Computed values

Hf₂TiNiRh₂Al₃ (Amm2); DFT (r2SCAN); resistivity–mean free path product along the worst axis 84.8 ×10⁻¹⁶ Ω m²
Ca2Rh3P3 (Pmmn); DFT (r2SCAN); resistivity–mean free path product along the worst axis 29.2 ×10⁻¹⁶ Ω m²
ZrNi₅Si (P4/mmm); DFT (r2SCAN); resistivity–mean free path product along the worst axis 32.0 ×10⁻¹⁶ Ω m²
Ca₃Ag₅F₁₂ (P6̄2m); DFT (r2SCAN); resistivity–mean free path product along the worst axis 600 ×10⁻¹⁶ Ω m²; transport spin polarization Pt -98 %
Ca₂MnRh₄Sb₃ (P4̄m2); DFT (r2SCAN); resistivity–mean free path product along the worst axis 85.1 ×10⁻¹⁶ Ω m²
FeRh₂IrO₈ (Cmmm); r2SCAN+U; resistivity–mean free path product along the worst axis 64.9 ×10⁻¹⁶ Ω m²
Pd₂Se₃ (R3̄c); DFT (r2SCAN); resistivity–mean free path product along the worst axis 20.3 ×10⁻¹⁶ Ω m²
TiTeSe (P2₁/m); r2SCAN+rVV10; resistivity–mean free path product along the worst axis 189 ×10⁻¹⁶ Ω m²
Y₄AsS₂ (C2/m); DFT (r2SCAN); resistivity–mean free path product along the worst axis 40.3 ×10⁻¹⁶ Ω m²
Zr₂CrPt (P4/mmm); DFT (r2SCAN); resistivity–mean free path product along the worst axis 15.0 ×10⁻¹⁶ Ω m²; transport spin polarization Pt -10 %
ZrPd₄Pt (Cmmm); DFT (r2SCAN); resistivity–mean free path product along the worst axis 16.9 ×10⁻¹⁶ Ω m²
Sc₂N (R3̄m); DFT (r2SCAN); resistivity–mean free path product along the worst axis 428 ×10⁻¹⁶ Ω m²; transport spin polarization Pt 14 %
YPt₂Si₂ (Fmmm); DFT (r2SCAN); resistivity–mean free path product along the worst axis 23.3 ×10⁻¹⁶ Ω m²
Sc₂Rh₅InB₂ (P4/mbm); DFT (r2SCAN); resistivity–mean free path product along the worst axis 44.6 ×10⁻¹⁶ Ω m²
RhPtSn (P6₃/mmc); DFT (r2SCAN); resistivity–mean free path product along the worst axis 30.9 ×10⁻¹⁶ Ω m²
ErSnGe (Cmcm); DFT (r2SCAN); resistivity–mean free path product along the worst axis 25.9 ×10⁻¹⁶ Ω m²
CrSnSe3 (R-3); DFT (r2SCAN); resistivity–mean free path product along the worst axis 51.6 ×10⁻¹⁶ Ω m²; transport spin polarization Pt -6 %
CoSn (C2/m); DFT (r2SCAN); resistivity–mean free path product along the worst axis 42.5 ×10⁻¹⁶ Ω m²
Ca2Au3Ga5 (Cmc21); DFT (r2SCAN); resistivity–mean free path product along the worst axis 38.3 ×10⁻¹⁶ Ω m²
Ta₅Ga₄ (P6₃/mcm); DFT (r2SCAN); resistivity–mean free path product along the worst axis 29.4 ×10⁻¹⁶ Ω m²
Y₂Cu₂SnSi (P6̄m2); DFT (r2SCAN); resistivity–mean free path product along the worst axis 99.6 ×10⁻¹⁶ Ω m²
Zn₂GaAl₉ (P4/mmm); DFT (r2SCAN); resistivity–mean free path product along the worst axis 7.03 ×10⁻¹⁶ Ω m²
Ba2CuGa4Ge3 (P-4m2); DFT (r2SCAN); resistivity–mean free path product along the worst axis 97.2 ×10⁻¹⁶ Ω m²
Y4Mg3Pd (P4/mmm); DFT (r2SCAN); resistivity–mean free path product along the worst axis 21.8 ×10⁻¹⁶ Ω m²